Calculated properties

| Compound | Symmetry | Theory | Remark | Net moment [μB/formula unit] |
|---|---|---|---|---|
| Ag2 Cl6 Cu1 K1 | #1 | r2SCAN+U+rVV10 | - | 0.95 |
| Au3 Pd2 Sr3 | #63 | GGA-PBEsol | - | 0.00 |
| Fe1 Mn1 Se3 Sn1 | #129 | r2SCAN+rVV10 | - | 0.00 |
| C2 Li2 Mg1 O6 | #2 | r2SCAN+rVV10 | - | 0.00 |
| Mn6 O12 Rb1 | #2 | r²SCAN | the magnetic order is undecided | 4.00 |
| Co1 O4 Te1 | #14 | r2SCAN+U | - | 0.00 |
| Ag1 Co2 La1 | #123 | WC | another spin order may be lower | 1.35 |
| As1 Sb1 Zr1 | #12 | r2SCAN+rVV10 | - | 0.00 |
| pyrochlore yttrium dititanate | #227 | r²SCAN | - | 0.00 |
| Co3Ga | Fm-3m | WC | - | 3.94 |
| Cl6 Na1 Pu1 | #225 | r2SCAN+rVV10 | - | 0.00 |
| Co2Sb2O5 | I41/a | r2SCAN+U+rVV10 | - | 0.00 |
| Mg1 Sb2 | #12 | r2SCAN+rVV10 | - | 0.00 |
| Er1 Na1 O6 Ti2 | #31 | r²SCAN | 4f moments left out | 0.00 |
| rhombohedral bismuth iron oxide | #161 | r2SCAN+U | - | 0.00 |
| cobaltous oxide | #131 | GGA-PBE | - | 0.41 |
| Hf2 Os1 Tc1 | #123 | r²SCAN | - | 0.00 |
| Ba2FeSbO6 | P-3m1 | r²SCAN | - | 0.00 |
| Al2 Bi1 Sb1 | #160 | r2SCAN+rVV10 | - | 0.00 |
| Al1 Co1 Pt6 | #123 | r²SCAN | - | 0.00 |
| HfMo2ReS8 | P3m1 | MS2 | - | 0.45 |
| Er1 Ni1 Sc1 | #6 | r²SCAN | 4f moments left out | 0.00 |
| Mn6 O7 | #2 | r²SCAN | - | 0.00 |
| Cs1 Hf2 Ir8 Sb2 | #123 | r²SCAN | - | 0.00 |